ScGe2SbTe5 (P3m1) by LDA -> cell volume V 250.2 Å³, number of atoms in the cell 9
alpha-LiN3 by GGA-PBEsol -> cell volume V (8 atoms) 85.04 Å³, volume per atom 10.63 Å³
Na2O (P42/mnm) by r²SCAN -> cell volume V (Z = 2) 98.18 Å³
Cs3ScAs2O8 (P-3m1) by r²SCAN -> cell volume V (14 atoms) 250.7 Å³
PtWS4 (C2/m) by r²SCAN+rVV10 -> cell volume V 229.6 Å³, number of formula units Z 2, volume per atom 19.13 Å³
LaYTl2S4 (P2/m) by r²SCAN -> cell volume V (8 atoms) 222.6 Å³
Sr2CoPdO4 (Pmn21) by r²SCAN+U -> cell volume V (Z = 10) 1129 Å³
NbLiSe3 (R-3) by HSE -> cell volume V (hexagonal axes) 676.8 Å³, number of atoms in the cell 30
BeNiVTi (F-43m) by r²SCAN -> cell volume V 197.1 Å³, number of atoms in the cell 16, volume per atom 12.32 Å³
CrTi4 (I4/m) by AM05 -> cell volume V (Z = 2) 153.8 Å³
CrMn2F6 (C2/m) by r²SCAN+U -> cell volume V (18 atoms) 230.2 Å³, volume per atom 12.79 Å³
Cu2TlKBr4 (I222) by r²SCAN+rVV10 -> cell volume V 464.0 Å³, number of formula units Z 2
NaCs2I3 (Pnma) by HSEsol -> cell volume V 1160 Å³, number of formula units Z 4
Nb7Ge (Pm-3) by r²SCAN -> cell volume V 141.8 Å³, number of formula units Z 1
NaCs2AsBr5Cl (I4mm) by MACE-MPA-0 (machine-learned potential) -> cell volume V (Z = 2) 701.1 Å³
claudetite (As2O3) by optB86b-vdW -> cell volume V 312.6 Å³, number of atoms in the cell 20
SnIrHf (P-62m) by r²SCAN -> cell volume V 170.7 Å³, number of formula units Z 3
Zn8AgV3 (P4/mmm) by GGA-PBE (remark: doubtful) -> cell volume V 174.1 Å³, number of atoms in the cell 12
AuBaAs (P63/mmc) by r²SCAN -> cell volume V (6 atoms) 165.2 Å³
GaSe (I4/mcm) by r²SCAN -> cell volume V 380.5 Å³, number of atoms in the cell 16, volume per atom 23.78 Å³
Al2ScSi2 (P-3m1) by r²SCAN -> cell volume V 92.30 Å³, number of atoms in the cell 5
Al4Ni3Pd (P4/mmm) by r²SCAN -> cell volume V (8 atoms) 98.83 Å³, volume per atom 12.35 Å³
Ag5CuSn2 (Pm) by GGA-PBEsol -> cell volume V (8 atoms) 139.9 Å³
Co2Ba2As2N (P-1) by r²SCAN -> cell volume V 149.2 Å³, number of formula units Z 1, volume per atom 21.31 Å³